Q: What does r²SCAN give for CaTiS3 (calcium titanium sulfide) in P1?
A: The elastic stiffness constant C24 is 3.4 GPa, the elastic stiffness constant C25 is 3.6 GPa, the elastic stiffness constant C26 is 6.6 GPa, the elastic stiffness constant C34 is 0.1 GPa, the elastic stiffness constant C35 is 5.9 GPa and the elastic stiffness constant C36 is 3.6 GPa.

Q: What does HSE give for Al at the Hf position paired with a vacant O site in baddeleyite-type hafnium(IV) oxide (remark: at or just beyond a band edge in HSE06)?
A: The charge-state transition level (3−/2−) referenced to the VBM is 5.79 eV and the charge-state transition level (3−/2−) under the CBM is -0.10 eV.

Q: What does r2SCAN+rVV10 give for Rb3YBi2S6 in C2/m?
A: The atomic volume is 27.9 Å³/atom.

Task: estimate the r²SCAN result for Sr3Pd4In4 in I-43m.
Answer: principal EFG component V_zz at the Sr site -10.9 ×10²¹ V/m², asymmetry parameter of the electric field gradient at Sr 0.00, absolute value of eQV_zz/h at the strontium nucleus 80.3 MHz, maximum strontium nuclear quadrupole resonance (NQR) frequency 13.4 MHz, principal EFG component V_zz at the Pd site -2.15 ×10²¹ V/m² and asymmetry parameter of the electric field gradient at Pd 0.00

Q: What does r2SCAN+rVV10 give for Y6CoSb2 in P-62m?
A: The absolute value of eQV_zz/h at the antimony nucleus is 34.3 MHz and the maximum antimony nuclear quadrupole resonance (NQR) frequency is 10.3 MHz.

Task: estimate the HSE result for Cl at the S position in SrBiS2F in P4/nmm (Wyckoff position 2c at (0.25, 0.25, 0.81)) (remark: further charges may be stable; By its imaginary polar vibration the perfect crystal would distort at 0 K, and these numbers are for the undistorted form).
Answer: charge-state transition level (0/+) referenced to the VBM 1.22 eV and charge-state transition level (0/+) under the CBM 0.00 eV

Task: estimate the TPSS result for NiAs-type CoS in P63/mmc.
Answer: formation energy from the elements -0.26 eV atom⁻¹
Experimentally, it has a formation enthalpy of -82.8 kJ/mol.

Q: What does r2SCAN with HSE06 band edges give for F on O's site in Ca2Zr3O8 in C2/m (site 4i at 0.4 0 0.57) (remark: further charges may be stable)?
A: The E_ZPL (hole capture, initial charge 0) is 4.70 eV, the Franck–Condon shift for hole capture at charge 0 is 1.12 eV, the mean phonon energy ħω for hole capture at q = 0 is 63 meV, the Huang–Rhys factor S (lower bound, hole capture, q = 0) is 17.8, the ΔE_b (classical, nonradiative hole capture, q = 0) is 2.83 eV and the E_em (radiative h⁺ capture, initial charge 0) is 3.57 eV.

Q: What does r2SCAN+rVV10 give for Rb2Li4BiSb in Pmm2?
A: The formation energy from the elements is -0.64 eV atom⁻¹.

Q: What does r²SCAN give for MgCo2Al3 in P4/mmm?
A: The real relative permittivity (n² − k²) at 633 nm is -3.4 and the imaginary dielectric function ε_2(633 nm) is 23.

Q: What does HSE give for Rh2NiCu4 in I4/mmm (lattice parameters set to Rh2NiZn4 values)?
A: The net spin moment is 0.33 μ_B/atom.

Task: estimate the r²SCAN result for N at the O position paired with N at the O position in cubic scandium sesquioxide.
Answer: lowest calculated energy vs. the NN pair (charge -2, separation 3.64 Å) -0.01 eV, lowest calculated energy vs. the NN pair (charge -2, separation 3.99 Å) 0.02 eV, lowest calculated energy vs. the NN pair (charge -2, separation 4.2 Å) 0.01 eV, lowest calculated energy vs. the NN pair (charge -2, separation 4.24 Å) 0.04 eV, lowest calculated energy vs. the NN pair (charge -2, separation 4.34 Å) -0.08 eV and lowest calculated energy vs. the NN pair (charge -2, separation 4.48 Å) -0.10 eV

Q: What does r²SCAN give for BaHg2 in Imma (lattice parameters set to BaIn2 values) (remark: doubtful)?
A: The average DOS within approximately ±0.2 eV of the Fermi level is 0.709 states/eV per atom.

Task: estimate the r2SCAN+rVV10 with HSE06 band edges result for a tetragonal AlInP2(112) [zincblende (110)]/tetragonal Si3Ge(112) [diamond structure (110)] junction (remark: not checked against measurements).
Answer: valence-band offset (AlInP2 minus Si3Ge) -0.79 eV and conduction-band offset (AlInP2 minus Si3Ge) 0.57 eV

Q: What does r2SCAN+rVV10 give for RhTe6Cl3 in R-3c?
A: The DOS effective mass m_d* of the conduction band is 2.9 m_0, the effective density of states in the conduction band at 300 K is 1.2e+20 cm^-3, the energy difference between the first and second conduction bands is 0.00 eV, the m_h is 0.64 m_0, the DOS effective mass m*_DOS (holes) is 1.1 m_0 and the effective density of states in the valence band at 300 K is 2.9e+19 cm^-3.

Q: What does r²SCAN give for La3Cu3Zn8 in Immm?
A: The bulk modulus K is 75 GPa.

Task: estimate the HSE06 + SOC result for free carriers (electrons) in Na2AgSb in Cmcm.
Answer: absolute Seebeck coefficient S(T = 600 K) at doping level N = 1e+18 cm⁻³ -562 μV K⁻¹, absolute Seebeck coefficient S(T = 600 K) at doping level N = 1e+19 cm⁻³ -366 μV K⁻¹, absolute Seebeck coefficient S(T = 600 K) at doping level N = 1e+20 cm⁻³ -180 μV K⁻¹ and absolute Seebeck coefficient S(T = 600 K) at doping level N = 1e+21 cm⁻³ -56 μV K⁻¹

Q: What does r2SCAN+rVV10 give for hexagonal barium dibromide?
A: The effective mass of electrons is 0.57 m_0.

Q: What does r2SCAN+rVV10 with HSE06 band edges give for Al on Mg's site in Mg2ZnTe3 in Cc (site 4a at 0 0.08 0, in the growth that favours it most)?
A: The formation energy E_f of the defect with charge +1 for a Fermi level at the top of the valence band is -1.27 eV and the formation energy E_f of the defect with charge -1 for a Fermi level at the top of the valence band is 3.73 eV.

Q: What does r²SCAN give for Sc2PdAuGa4 in Amm2?
A: The DOS at the Fermi level (SOC included) is 0.25 per eV per atom.

Q: What does r2SCAN+rVV10 give for MnTa2Se2S4 in Cc?
A: The N(E_F) is 0.52 per eV per atom.

Task: estimate the PET-OMAD-S (machine-learned potential) result for wurtzite zinc monosulfide (input structure: wurtzite (B4)).
Answer: formation energy from the elements -0.83 eV atom⁻¹
As measured, ZnS (phase not stated) has a formation enthalpy of -205.6 kJ/mol (298 K).

Task: estimate the r2SCAN+rVV10 shifted to the HSE06 gap result for PdPt3S8 in R-3m.
Answer: n(0) 3.54, ε_∞ 12.5, refractive index at 589 nm 4.32, optical anisotropy Δn in the long-wavelength limit 0.599, refractive-index anisotropy at 589 nm 1.227 and energy at which direct absorption first reaches 1 per micrometre 1.27 eV

Task: estimate the r²SCAN result for ZrTiNi2 in R-3m.
Answer: interband imaginary permittivity ε″ at 0.5 eV 73, interband imaginary permittivity ε″ at 0.75 eV 54, interband imaginary permittivity ε″ at 1 eV 30, interband imaginary permittivity ε″ at 1.25 eV 34, interband imaginary permittivity ε″ at 1.5 eV 28 and interband imaginary permittivity ε″ at 2 eV 23

Q: What does r2SCAN+rVV10 give for TlNdP2S7 in P21/c?
A: The distance between the nearest phosphorus and sulfur atoms is 2.00 Å, the distance between the nearest neodymium and sulfur atoms is 2.88 Å and the distance between the nearest thallium and sulfur atoms is 3.21 Å.

Task: estimate the r²SCAN result for Cs3Pr(PO4)2 in P-3m1.
Answer: valence-band separation E_v1 − E_v2 0.00 eV

Q: What does r2SCAN+rVV10 give for the (11-20) face of CoCuSnBi in P3m1 (8.1 Å thin film)?
A: The average DOS within approximately ±0.2 eV of the Fermi level is 0.824 states/eV per atom.

Q: What does r2SCAN+rVV10 with HSE06 band edges give for a monoclinic Ga2O3(100)/tetragonal InGaP2(100) [zincblende (110)] junction?
A: The valence-band offset (Ga2O3 minus InGaP2) is -2.47 eV and the conduction-band offset (Ga2O3 minus InGaP2) is -0.08 eV.

Task: estimate the r2SCAN+U shifted to the HSE06 gap result for K2Mn3(HPO3)4 in R-3m.
Answer: energy at which direct absorption first reaches 1 per micrometre 6.20 eV, calculated absorption onset relative to the band gap 0.35 eV, energy at which direct absorption first reaches 10 per micrometre 7.19 eV, linear absorption coefficient (direct transitions, 589 nm) 0.00 per μm and η_max of an ideal 0.5 μm thick solar cell (direct transitions only) 0.0 %

Task: estimate the r2SCAN+rVV10 result for Cs4LaCe3S8 in R-3m.
Answer: 4f orbital population per Ce atom (occupied states) 1.2, centre of gravity of the occupied Ce 4f states with respect to the top of the valence band -0.30 eV, 3p orbital population per S atom (occupied states) 4.9 and centre of gravity of the occupied S 3p states with respect to the top of the valence band -2.95 eV

Task: estimate the r²SCAN result for the (210) face of Nd2TiO5 in Pnma (remark: 4f levels left out).
Answer: valence band maximum below the vacuum level 6.31 eV

Task: estimate the r²SCAN result for Y2RuB6 in Pbam.
Answer: absorption cross section per unit volume of a small sphere in water from 400 to 700 nm 11 μm²/μm³ and absorption cross section per unit volume of a small sphere in water from 700 to 1350 nm 2.8 μm²/μm³